{"formula": "Pd₄S(110) [P-42₁c]/CaMg₂Bi₂(10-11) [P-3m1] interface", "xc": "r2SCAN+rVV10", "shortest interfacial contact distance [Å]": 2.56}
{"formula": "ScZrPd6", "sg": "Fm-3m", "case": "(110) surface", "xc": "r2SCAN", "work function [eV]": 4.14}
{"formula": "TaMoC", "sg": "No. 12", "xc": "r2SCAN", "tantalum 5d occupation number per atom": 3.8, "centroid of the occupied Ta 5d PDOS (EF = 0) [eV]": -3.45, "molybdenum 4d occupation number per atom": 5.1, "centroid of the occupied Mo 4d PDOS (EF = 0) [eV]": -3.21, "carbon 2p occupation number per atom": 3.2, "centroid of the occupied C 2p PDOS (EF = 0) [eV]": -5.37}
{"formula": "NbReSi", "sg": "P-62m", "xc": "r2SCAN", "bulk resistivity times mean free path along the axis where the product is largest [×10⁻¹⁶ Ω m²]": 27.1}
{"formula": "amorphous Zr-doped Ta₂O₅ (16 cation % Zr)", "xc": "r2SCAN+rVV10", "remark": "a learned potential made the glass; this method failed its lab check; its conductivities tend to be low", "κAF(100 K) [W/(m K)]": 0.372, "κAF(150 K) [W/(m K)]": 0.500, "κAF(200 K) [W/(m K)]": 0.593, "κAF(250 K) [W/(m K)]": 0.661, "κAF(400 K) [W/(m K)]": 0.779, "κAF(500 K) [W/(m K)]": 0.819}
{"formula": "Y₂NiIr₄Ge₃", "sg": "No. 115", "xc": "r2SCAN", "slope of ln(magnetic moment) vs. ln(volume)": 10.7, "bulk modulus [GPa]": 178}
{"formula": "MgMo₄Rh₅", "sg": "No. 123", "xc": "r2SCAN", "Im ε_inter at ħω = 3 eV": 25, "Im ε_inter at ħω = 5 eV": 9.5}
{"formula": "YAgTe₂", "sg": "No. 113", "case": "N-for-Te substitution (NTe)", "xc": "r2SCAN+rVV10 with HSE06 band edges", "acceptor ionization energy (−1/0) [eV]": 0.02, "E_CBM - E(−1/0) [eV]": 1.43}
{"formula": "Ba₂CaB₂O₆", "sg": "No. 166", "xc": "r2SCAN", "lowest optical phonon frequency at Γ (imaginary shown as negative) [1/cm]": 41.94}
{"formula": "MgFe₂O₄", "sg": "No. 63", "case": "T/K = 300", "xc": "r2SCAN+U", "median heat-carrier MFP [nm]": 15, "v_median of heat-carrying phonons [km s⁻¹]": 4.3, "median heat-carrier lifetime [ps]": 2.8}
{"formula": "FeNiRh₂", "sg": "No. 119", "xc": "r2SCAN", "Fe–Rh nearest-neighbor distance [Å]": 2.61, "Ni–Rh nearest-neighbor distance [Å]": 2.61}
{"formula": "Ta2NbRu3", "sg": "Pmma", "xc": "r2SCAN", "plasma frequency [eV]": 4.30, "rms Fermi velocity ⟨v_F²⟩^(1/2) [×10⁵ m/s]": 4.75, "product of resistivity and mean free path [×10⁻¹⁶ Ω m²]": 13.1, "lowest plasma frequency ωp [eV]": 2.60, "maximum plasma energy ħω_p [eV]": 5.05, "resistivity scaling figure of merit ρλ for the best axis [×10⁻¹⁶ Ω m²]": 9.82}
{"formula": "TlPr₂MnTe₅", "sg": "No. 12", "xc": "r2SCAN", "remark": "4f moments left out", "largest local moment [μB]": 4.13, "net magnetization [T]": 0.00, "absolute spin polarisation at the Fermi level [%]": 0.00, "ferromagnetic stabilization energy relative to the lowest competing magnetic order [meV per magnetic atom]": -142}
{"formula": "MgSO₃·6H₂O", "sg": "No. 146", "xc": "r2SCAN+rVV10", "highest phonon frequency ω_max [1/cm]": 3523, "highest LO phonon frequency at Γ [1/cm]": 3523, "mean phonon frequency [1/cm]": 1077, "Debye characteristic temperature from the first moment of the phonon spectrum [K]": 2065, "largest phonon DOS gap [1/cm]": 1360, "ZPE [meV/atom]": 200.2}
{"formula": "SrMg₄Sn₂", "sg": "No. 136", "xc": "r2SCAN", "tin 5s occupation number per atom": 1.7, "centroid of the occupied Sn 5s PDOS (EF = 0) [eV]": -7.58, "tin 5p occupation number per atom": 4.4, "centroid of the occupied Sn 5p PDOS (EF = 0) [eV]": -2.31}
{"formula": "Dy2NiSn6", "sg": "Cmmm", "xc": "r2SCAN", "unscreened free-electron (Drude) plasma energy [eV]": 4.50, "lowest bare plasma energy over all polarisations [eV]": 2.55, "lowest plasmon energy ħω_pl [eV]": 14.21, "localized surface plasmon resonance quality factor −ε1/ε2 at 633 nm": 0.17, "solar absorptance at zero transmittance [%]": 39, "visible light transmittance of a 10 nm film [%]": 21}
{"formula": "amorphous germanium-arsenic-tellurium-sulfur (24 at.% Ge, 5 at.% As, 35.5 at.% Te and 35.5 at.% S)", "xc": "a learned potential", "mass per unit volume [g/cm3]": 4.069, "atomic density (N) [atoms/nm³]": 31.474, "mean number of nearest neighbours per atom": 2.594}
{"formula": "Hf₂ZrSe₂Te₄", "sg": "No. 156", "case": "uniaxially strained by -0.8% along [11-20]", "xc": "r2SCAN+D3(BJ)", "lowest optical phonon frequency at Γ (imaginary shown as negative) [1/cm]": 16.92}
{"formula": "PrP₅", "sg": "No. 11", "case": "T/K = 300", "xc": "r2SCAN", "median vg of heat-carrying phonons along the direction of lowest κ [km s⁻¹]": 1.6, "τ_median of heat carriers along the axis of smallest κ [ps]": 17}
{"formula": "wadsleyite (Mg₂SiO₄)", "case": "Si antisite on the Mg site (SiMg), Wyckoff site 8g, x = 0.25, y = 0.63, z = 0.25", "xc": "r2SCAN with HSE06 band edges", "remark": "further charges may be stable", "PL band width W(300 K) for hole capture by the 0 state [eV]": 0.87}
{"formula": "Mg₂Cu₇Al₁₂", "sg": "No. 174", "xc": "r2SCAN", "atomic volume [Å^3/atom]": 14.9}
{"formula": "Mg₂Au₉Zn₃", "sg": "No. 21", "xc": "r2SCAN", "absorption cross section per unit volume of a small sphere in water from 400 to 700 nm [μm²/μm³]": 17, "absorption cross section per unit volume of a small sphere in water from 700 to 1350 nm [μm²/μm³]": 2.5}
{"formula": "PbTi2HfO6", "sg": "Fm-3m", "case": "at 8 GPa", "xc": "optB86b-vdW", "remark": "doubtful", "DOS near EF (about ±0.2 eV) [states/eV per atom]": 0.454, "highest spin moment of any atom [μB]": 0.667}
{"formula": "amorphous Si₀.₅₀₆C₀.₄₉₄:H (17 at.% H, mass density 1.916 g cm⁻³)", "xc": "r2SCAN+rVV10", "remark": "a learned potential made the glass", "P [GPa]": -4.5}
{"formula": "Pt(111)–shcherbinaite-structured V₂O₅(001) interface", "xc": "r2SCAN+rVV10 with HSE06 band edges", "n-type Schottky barrier height [eV]": 0.51}
{"formula": "Hf₂TaMoSi₂", "sg": "No. 26", "case": "neutral Ta self-interstitial (Taᵢ), 24-atom supercell", "xc": "HSEsol", "DOS near EF (about ±0.4 eV) [states/eV per atom]": 0.265}
{"formula": "InWO₄", "sg": "No. 13", "xc": "r2SCAN", "enthalpy of formation [eV per atom]": -2.05}
{"formula": "Hf4CoP", "sg": "P4/mcc", "case": "(100) surface, ending in half a plane of P over Hf", "xc": "r2SCAN", "shift of the outer P atoms toward the vacuum, relative to the slab midplane [Å]": -0.27}
{"formula": "MgGe₂O₅", "sg": "No. 51", "xc": "HSE06", "net magnetization [Bohr magnetons per atom]": 0.00}
{"formula": "Bi₃InSe₆", "sg": "No. 11", "xc": "r2SCAN+rVV10", "elastic constant C44 [GPa]": 25.6, "elastic constant C55 [GPa]": 15.7, "elastic constant C66 [GPa]": 19.2, "elastic constant C15 [GPa]": -1.6, "elastic constant C25 [GPa]": -1.4, "elastic constant C35 [GPa]": -0.1}
{"formula": "TeSe2", "sg": "R-3m", "xc": "r2SCAN + spin-orbit coupling", "remark": "The undoped crystal's own electrons and holes change the coefficient by 10 μV/K or more up to 10¹⁹ per cm³ at 300 K, up to 10²⁰ at 600 K and up to 10²⁰ at 900 K, and the second set's often at heavier doping and lower temperature too. Those values, of which some even have their sign reversed, hang on the gap, and on giving electrons and holes the same relaxation time. r2SCAN usually makes a gap too narrow. HSE06 gives these bands a gap of 0.21 eV", "intrinsic a-axis conductivity normalised by the relaxation time τ at room temperature [×10¹⁸ per Ω m s]": 0.21, "intrinsic a-axis conductivity normalised by the relaxation time τ at 600 K [×10¹⁸ per Ω m s]": 1.5, "intrinsic a-axis conductivity normalised by the relaxation time τ at 900 K [×10¹⁸ per Ω m s]": 3.7, "intrinsic σ/τ along c at room temperature [×10¹⁸ per Ω m s]": 0.21, "intrinsic σ/τ along c at 600 K [×10¹⁸ per Ω m s]": 0.92, "intrinsic σ/τ along c at 900 K [×10¹⁸ per Ω m s]": 1.8}
{"formula": "Zr₄Ta₄AgAu₃", "sg": "No. 107", "xc": "MACE-MPA-0 (machine-learned potential)", "lowest optical phonon frequency at Γ (imaginary shown as negative) [1/cm]": 45.59}